- orthorhombic PdAg2O2 (#71): RPBE cell volume (Z = 2) 152.0 Å³
- hexagonal Sn3CrLa5 (#193): PBE cell volume (18 atoms) 566.3 Å³
- Hf4Co2IrCu (R-3m): r²SCAN cell volume (hexagonal axes, Z = 3) 396.7 Å³, volume per atom 16.53 Å³
- Ti2CSi (Pmmn): PBE cell volume (Z = 2) 106.5 Å³, volume per atom 13.32 Å³
- cubic AlCuAg (#216): revPBE cell volume (12 atoms) 214.9 Å³, volume per atom 17.90 Å³
- monoclinic germanium arsenide (#5): r²SCAN+D4 cell volume (Z = 20) 925.6 Å³
- Rh2S3 (Pbcn): LDA cell volume (20 atoms) 300.0 Å³
- Ti3Co4Cu (R-3m): PBEsol cell volume (hexagonal axes, 24 atoms) 287.4 Å³
- U2Cr2C3 (C2/m): PBEsol cell volume (Z = 2) 163.2 Å³
- orthorhombic manganese telluride (#36): r²SCAN cell volume 252.3 Å³, number of formula units Z 4
- Sr3MgO (Pm-3m): HSE06 cell volume 150.1 Å³, number of atoms in the cell 5
- BiSb (R-3c): r²SCAN+rVV10 cell volume (hexagonal axes, 168 atoms) 5951 Å³
- tetragonal ZnPbS2 (#115): PET-OMAD-S (machine-learned potential) cell volume (Z = 1) 103.4 Å³
- trigonal ordered NbS0.5Se1.5 (#156): vdW-DF cell volume 144.4 Å³, number of atoms in the cell 6, volume per atom 24.06 Å³
- hexagonal MoGa2Se6 (#194): r²SCAN+rVV10 cell volume 418.9 Å³, number of atoms in the cell 18, volume per atom 23.27 Å³
- hexagonal Ni2Fe (#189): PET-OMat-S (machine-learned potential) cell volume 100.4 Å³, number of atoms in the cell 9
- tetragonal NbTiSr2O6 (#123): PBE cell volume 128.6 Å³, number of atoms in the cell 10
- PtSn4 (Ccce): r²SCAN cell volume (Z = 4) 479.0 Å³, volume per atom 23.95 Å³
- rhombohedral CuPSe2 (#160): PBE cell volume (hexagonal axes) 269.6 Å³, number of formula units Z 3
- trigonal Ge3SeTe2 (#164): LDA cell volume (Z = 1) 142.9 Å³
- hexagonal Al3PtIr2Ti3 (#189): HSE06 cell volume 136.9 Å³, number of atoms in the cell 9
- cubic TiPbBa2O6 (#225): LAK cell volume (Z = 4) 584.2 Å³
- tetragonal NbLaCaBaO6 (#82): PBEsol cell volume (Z = 2) 297.3 Å³
- monoclinic Al4Au2PtAg (#4): PBEsol (remark: doubtful: it relaxed to a cell whose proportions differ from the given one's by over 8%) cell volume 265.6 Å³, number of formula units Z 2
- monoclinic silicon (#12): r²SCAN cell volume 335.2 Å³, number of atoms in the cell 16
- Mg5HgO6 (Amm2): PBEsol cell volume 290.9 Å³, number of atoms in the cell 24, volume per atom 12.12 Å³
- monoclinic SnGeSb4Te8 (#8): PBE+D3(BJ) cell volume 862.9 Å³, number of formula units Z 2, volume per atom 30.82 Å³
- rhombohedral InScSe2 (#160): PET-OMat-S (machine-learned potential) cell volume (hexagonal axes) 310.6 Å³, number of atoms in the cell 12
- orthorhombic Nb2Sn2O5 (#28): r²SCAN+rVV10 cell volume (18 atoms) 252.7 Å³, volume per atom 14.04 Å³
- rhombohedral Cd4RbAs3 (#166): r²SCAN cell volume (hexagonal axes) 655.7 Å³, number of formula units Z 3
- tetragonal Ru2CoB2 (#127): r²SCAN cell volume 96.30 Å³, number of atoms in the cell 10, volume per atom 9.630 Å³
- monoclinic ordered AlSi0.5Ge0.5P (#8): LDA cell volume (12 atoms) 246.8 Å³